[r2SCAN] Pt5AlGe (P4/mmm): mean Bader charge (Pt) = -0.59 e, mean Bader charge (Al) = 2.21 e, mean Bader charge (Ge) = 0.76 e
[r2SCAN+rVV10] SrBiS2F (P4/nmm): mean Bader charge (Sr) = 1.64 e, mean Bader charge (Bi) = 1.33 e, mean Bader charge (S) = -1.06 e, mean Bader charge (F) = -0.85 e
[r2SCAN+U+rVV10] NiCo5O12 (P-1): mean Bader charge (Ni) = 1.55 e, mean Bader charge (Co) = 1.69 e, mean Bader charge (O) = -0.83 e
[r2SCAN] Sc4RhCu2Ag (R-3m): mean Bader charge (Sc) = 1.53 e, mean Bader charge (Rh) = -2.14 e, mean Bader charge (Cu) = -1.23 e, mean Bader charge (Ag) = -1.52 e
[r2SCAN] Y3CBi (Pm-3m): mean Bader charge (Y) = 1.51 e, mean Bader charge (C) = -2.43 e, mean Bader charge (Bi) = -2.09 e
[r2SCAN+U] Ca2ZnMnO5 (Cmc21): mean Bader charge (Ca) = 1.57 e, mean Bader charge (Zn) = 1.25 e, mean Bader charge (Mn) = 1.94 e, mean Bader charge (O) = -1.27 e
[r2SCAN] MgIn6Ga2 (Immm): mean Bader charge (Mg) = 1.32 e, mean Bader charge (In) = -0.17 e, mean Bader charge (Ga) = -0.15 e
[r2SCAN] CaYSe2F (P4/nmm): mean Bader charge (Ca) = 1.64 e, mean Bader charge (Y) = 1.93 e, mean Bader charge (Se) = -1.35 e, mean Bader charge (F) = -0.86 e
[r2SCAN] LiNdGeO4 (Pbcn): mean Bader charge (Li) = 0.89 e, mean Bader charge (Nd) = 2.25 e, mean Bader charge (Ge) = 2.44 e, mean Bader charge (O) = -1.40 e
[r2SCAN+rVV10] Ca2P2Se6 (R-3): mean Bader charge (Ca) = 1.49 e, mean Bader charge (P) = 0.43 e, mean Bader charge (Se) = -0.64 e
[r2SCAN] BaIr2Ge2 (I4/mmm): mean Bader charge (Ba) = 1.32 e, mean Bader charge (Ir) = -0.76 e, mean Bader charge (Ge) = 0.10 e
[r2SCAN] La3Ag2Ga4 (C2/m): mean Bader charge (La) = 1.43 e, mean Bader charge (Ag) = -0.86 e, mean Bader charge (Ga) = -0.64 e
[r2SCAN] Ta4N5 (I4/m): mean Bader charge (Ta) = 2.20 e, mean Bader charge (N) = -1.76 e
[r2SCAN] La2Zn2Si3 (Cmcm): mean Bader charge (La) = 1.38 e, mean Bader charge (Zn) = -0.09 e, mean Bader charge (Si) = -0.86 e
[r2SCAN] YTi2Pt2In3 (Amm2): mean Bader charge (Y) = 1.62 e, mean Bader charge (Ti) = 1.43 e, mean Bader charge (Pt) = -1.80 e, mean Bader charge (In) = -0.29 e
[r2SCAN] ErWB4 (Pbam): mean Bader charge (Er) = 1.70 e, mean Bader charge (W) = 0.79 e, mean Bader charge (B) = -0.62 e